DFT results

Compound  Symmetry  Method  Result
SnSi3GeO9  No. 5  MACE-MPA-0 (machine-learned potential)  cell volume (28 atoms) 338.7 Å³; volume per atom 12.10 Å³
Rh3In  No. 221  r²SCAN+SOC  volume of the unit cell (Z = 1) 60.36 Å³
Re  No. 225  rev-vdW-DF2  unit-cell volume (4 atoms) 59.14 Å³
spinel Sn3N4  -  PBE  unit cell volume 790.3 Å³; number of atoms in the cell 56; volume per atom 14.11 Å³
PdAuSn6Bi2  No. 3  LDA  unit cell volume (10 atoms) 249.1 Å³
Li3N  No. 221  r2SCAN  conventional cell volume 57.76 Å³; number of atoms in the cell 4
YGa2AlN4  No. 6  PBEsol  unit cell volume (8 atoms) 100.6 Å³
Fe2CoMn  No. 123  PBEsol  conventional cell volume 43.28 Å³; number of atoms in the cell 4
Hg5STe4  No. 160  LDA  cell volume (hexagonal axes) 950.8 Å³; number of formula units Z 3
HgCdTi2O6  No. 31  r2SCAN  unit cell volume 224.8 Å³; number of atoms in the cell 20; volume per atom 11.24 Å³
TiAu5  No. 65  EAM (force field)  unit cell volume 208.1 Å³; number of atoms in the cell 12; volume per atom 17.34 Å³
Ti2TaRe  No. 216  r2SCAN  unit-cell volume (Z = 4) 262.7 Å³; volume per atom 16.42 Å³
K6CuAsO2  No. 12  r²SCAN+rVV10  conventional cell volume (Z = 2) 514.8 Å³
TlCu2Se2  No. 139  r2SCAN  cell volume 212.8 Å³; number of formula units Z 2; volume per atom 21.28 Å³
LiGaSTe  No. 9  PBEsol  unit cell volume (16 atoms) 386.3 Å³
MgCdS2  No. 8  HSE06  volume of the unit cell 770.1 Å³; number of formula units Z 8; volume per atom 24.06 Å³
chalcopyrite AgGaSe2  -  PBEsol  cell volume V 388.8 Å³; number of atoms in the cell 16
wolframite-type MgMoO4  P2/c  HSEsol  unit-cell volume (12 atoms) 127.2 Å³; volume per atom 10.60 Å³
CoAgCuAl5  No. 156  PBEsol  unit cell volume (Z = 1) 118.3 Å³; volume per atom 14.79 Å³
Tl2O6BrCl  No. 160  BEEF-vdW  volume of the conventional unit cell (hexagonal axes) 618.0 Å³; number of formula units Z 3
Sr2Ga2Se5  No. 61  r²SCAN+rVV10  cell volume (Z = 8) 1897 Å³
Ti2SnSe6  No. 164  rVV10  unit-cell volume (Z = 1) 217.0 Å³
TiNbSi4  No. 38  PBEsol  cell volume (Z = 2) 173.4 Å³
Y2O3  No. 167  PET-MAD-S 1.6 (machine-learned potential)  cell volume (hexagonal axes) 437.5 Å³; number of formula units Z 6
Ba2CuInH4  No. 38  r2SCAN  cell volume 304.2 Å³; number of atoms in the cell 16
Ge3SSe3Te2  No. 156  rev-vdW-DF2  unit cell volume 213.9 Å³; number of atoms in the cell 9
LiSrAs  No. 129  PBE  cell volume V (Z = 2) 141.7 Å³
AgLaPt  P4/nmm  r2SCAN  cell volume 136.5 Å³; number of atoms in the cell 6
HfZrGe2O8  No. 3  PBE  unit-cell volume 154.4 Å³; number of atoms in the cell 12; volume per atom 12.87 Å³
V2Ru  No. 139  r2SCAN  unit cell volume 79.17 Å³; number of formula units Z 2
half-Heusler TiPtGe  -  AM05  conventional cell volume 208.3 Å³; number of atoms in the cell 12
CuAsSe2  No. 33  r2SCAN  unit cell volume (Z = 4) 380.0 Å³